Calculated properties

According to r2SCAN meta-GGA, BaPt2SnAs in P21/m, No. 11 has an energy above hull (E_hull) of 53 meV atom⁻¹, an atomization energy per atom of 4.79 eV atom⁻¹, a density of states at the Fermi level of 0.39 per eV per atom, a Sommerfeld parameter γ from the bare DOS at E_F of 4.65 mJ/(mol K²), a D_calc of 10.48 g/cc and a formation energy per atom including spin-orbit coupling of -0.857 eV atom⁻¹.

According to r2SCAN+U, CoSnTeO6 in P-31c, No. 163 has a phonon contribution to the entropy (T = 50 K) of 9.0 J/(mol K), a phonon contribution to the entropy (T = 100 K) of 36.9 J/(mol K), a phonon contribution to the entropy (T = 200 K) of 100.8 J/(mol K), a phonon contribution to the entropy (T = 298 K) of 158.4 J/(mol K), a phonon contribution to the entropy (T = 600 K) of 290.7 J/(mol K) and a phonon contribution to the entropy (T = 1000 K) of 398.7 J/(mol K).